| crystal | space group | case | functional | result |
|---|---|---|---|---|
| Hf4Mn | I4/m | (110) surface, 10.9 Å film | PBEsol+DMFT | coefficient of the T-linear term in the electronic heat capacity 16.165 mJ/(mol K²) |
| MgRhCo2C | P4/mmm, #123 | (001) biaxial strain, ε = +0.75% | PBEsol+DMFT | coefficient of the T-linear term in the electronic heat capacity 22.170 mJ/(mol K²) |
| Y2Pt4Ga3Sn | P-4m2, #115 | - | r²SCAN | energy above the hull (EAH) 31 meV per atom; cohesive energy per atom 5.27 eV/atom; density of states at the Fermi energy 0.34 per eV per atom; Sommerfeld parameter γ from the bare DOS at EF 8.0 mJ/(mol K²); density ρ 11.27 g/cm3; SOC-corrected formation energy -0.981 eV/atom |
| Hf2Co2Ga | P4/mbm | - | r²SCAN | energy above the hull (EAH) 112 meV per atom; cohesive energy per atom 5.36 eV/atom; density of states at the Fermi energy 0.70 per eV per atom; Sommerfeld parameter γ from the bare DOS at EF 8.25 mJ/(mol K²); density ρ 11.43 g/cm3; SOC-corrected formation energy -0.365 eV/atom |
| Sc2Rh3Zn | P-3m1, #164 | - | r²SCAN | energy above the hull (EAH) 0.0 meV per atom; cohesive energy per atom 5.24 eV/atom; density of states at the Fermi energy 0.23 per eV per atom; Sommerfeld parameter γ from the bare DOS at EF 3.30 mJ/(mol K²); density ρ 8.40 g/cm3 |
| Hf6Al6N | Fd-3m, #227 | - | r²SCAN | isochoric heat capacity CV at T = 50 K 68 J/(mol K); isochoric heat capacity CV at T = 100 K 162 J/(mol K); isochoric heat capacity CV at T = 200 K 256 J/(mol K); isochoric heat capacity CV at T = 298 K 289 J/(mol K); isochoric heat capacity CV at T = 600 K 315 J/(mol K); isochoric heat capacity CV at T = 1000 K 321 J/(mol K) |
| La10Sn3P3 | P-62m, #189 | - | r²SCAN | energy above the hull (EAH) 123 meV per atom; cohesive energy per atom 4.69 eV/atom; density of states at the Fermi energy 0.78 per eV per atom; Sommerfeld parameter γ from the bare DOS at EF 29.4 mJ/(mol K²); density ρ 6.18 g/cm3; SOC-corrected formation energy -0.990 eV/atom |
| La3ZrSb5 | P6_3/mcm, #193 | - | r2SCAN+rVV10 | energy above the hull (EAH) 0.0 meV per atom; cohesive energy per atom 4.88 eV/atom; density of states at the Fermi energy 0.35 per eV per atom; Sommerfeld parameter γ from the bare DOS at EF 7.38 mJ/(mol K²); density ρ 7.24 g/cm3; SOC-corrected formation energy -1.258 eV/atom |
| Zr4RuCu | Cmmm | -0.5% biaxial strain in the (100) plane | PBEsol+DMFT | coefficient of the T-linear term in the electronic heat capacity 8.436 mJ/(mol K²) |
| Ca3Ga | P4_2/n, #86 | - | r²SCAN | energy above the hull (EAH) 46 meV per atom; cohesive energy per atom 2.55 eV/atom; density of states at the Fermi energy 0.54 per eV per atom; Sommerfeld parameter γ from the bare DOS at EF 5.12 mJ/(mol K²); density ρ 2.39 g/cm3 |
| Zr3Fe2Si3 | Cmcm, #63 | - | r²SCAN | entropy of lattice vibrations at 50 K 9.6 J/(mol K); entropy of lattice vibrations at 100 K 50.4 J/(mol K); entropy of lattice vibrations at 200 K 136.8 J/(mol K); entropy of lattice vibrations at 298 K 204.0 J/(mol K); entropy of lattice vibrations at 600 K 334.4 J/(mol K); entropy of lattice vibrations at 1000 K 434.4 J/(mol K) |
| La3ZnSi | P-1, #2 | - | r²SCAN | energy above the hull (EAH) 76 meV per atom; cohesive energy per atom 4.01 eV/atom; density of states at the Fermi energy 0.74 per eV per atom; Sommerfeld parameter γ from the bare DOS at EF 8.75 mJ/(mol K²); density ρ 5.76 g/cm3 |
| TaNb6Sb | Amm2, #38 | - | r²SCAN | energy above the hull (EAH) 76 meV per atom; cohesive energy per atom 6.26 eV/atom; density of states at the Fermi energy 0.74 per eV per atom; Sommerfeld parameter γ from the bare DOS at EF 14.00 mJ/(mol K²); density ρ 9.75 g/cm3; SOC-corrected formation energy -0.125 eV/atom |
| MgPdBi2 | P-3m1, #164 | - | PET-MAD, harmonic, at constant volume, on a structure that the potential relaxed and DFT didn't | MLIP harmonic CV(298 K) 96.8 J/(mol K) |
| Cu4SO3 | I-42m, #121 | - | PBEsol+DMFT | coefficient of the T-linear term in the electronic heat capacity 9.048 mJ/(mol K²) |
| K2HfNbO6 | Fm-3m, #225 | - | PBEsol | lowest zone-center optical phonon frequency (negative if imaginary) 152.9 cm-1; αV/3 (300 K) 4.782 ppm/K; heat-capacity-weighted average of the mode Grüneisen parameters at 300 K 0.922; constant-pressure heat capacity at 300 K 213.0 J/(mol K); absolute entropy at 298.15 K 238.0 J/(mol K) |
| Sc5Ag4In | P4/mmm, #123 | - | r²SCAN | energy above the hull (EAH) 13 meV per atom; cohesive energy per atom 3.73 eV/atom; density of states at the Fermi energy 0.73 per eV per atom; Sommerfeld parameter γ from the bare DOS at EF 17.1 mJ/(mol K²); density ρ 6.27 g/cm3 |
| Rb5Pb3Br12 | P-62m, #189 | - | r2SCAN+rVV10 | energy above the hull (EAH) 25 meV per atom; cohesive energy per atom 3.04 eV/atom; density of states at the Fermi energy 0.41 per eV per atom; Sommerfeld parameter γ from the bare DOS at EF 19.4 mJ/(mol K²); density ρ 4.52 g/cm3; SOC-corrected formation energy -1.432 eV/atom |
| SnVGe2 | Pmc2_1, #26 | in the unit cell of SnSiGe2 | PBEsol+DMFT | coefficient of the T-linear term in the electronic heat capacity 17.932 mJ/(mol K²) |
| CoNiAl2 | P4/mmm, #123 | - | PBEsol+DMFT | coefficient of the T-linear term in the electronic heat capacity 10.764 mJ/(mol K²) |
| Ni3AuSb8 | R-3 | - | r²SCAN | energy above the hull (EAH) 19 meV per atom; cohesive energy per atom 3.29 eV/atom; density of states at the Fermi energy 0.32 per eV per atom; Sommerfeld parameter γ from the bare DOS at EF 9.1 mJ/(mol K²); density ρ 8.62 g/cm3; SOC-corrected formation energy -0.143 eV/atom |
| GaAl3N4 | Pm, #6 | - | r²SCAN | entropy of lattice vibrations at 50 K 1.6 J/(mol K); entropy of lattice vibrations at 100 K 12.8 J/(mol K); entropy of lattice vibrations at 200 K 49.6 J/(mol K); entropy of lattice vibrations at 298 K 91.2 J/(mol K); entropy of lattice vibrations at 600 K 197.6 J/(mol K); entropy of lattice vibrations at 1000 K 291.2 J/(mol K) |
| Pt5InSi | P4/mmm, #123 | - | r²SCAN | energy above the hull (EAH) 0.0 meV per atom; cohesive energy per atom 5.67 eV/atom; density of states at the Fermi energy 0.42 per eV per atom; Sommerfeld parameter γ from the bare DOS at EF 6.86 mJ/(mol K²); density ρ 16.69 g/cm3; SOC-corrected formation energy -0.560 eV/atom |
| CaPbSSe | R3m, #160 | - | PBEsol | absolute entropy at 298.15 K 157.92 J/(mol K) |